Calculated properties

r2SCAN run on rhombohedral Ta3C2N [R-3m, no. 166], neutral nitrogen vacancy defect finished: formation energy of a vacancy of the most electronegative species = 2.10 eV, net moment change per monovacancy (ΔM_vac) = 0.00 μ_B